Calculated properties

Formula & Symmetry & Method & Conventional cell volume [Å³] & Number of formula units Z \\
\hline
ThSi2 & P6/mmm & vdW-DF2 & 66.33 & 1 \\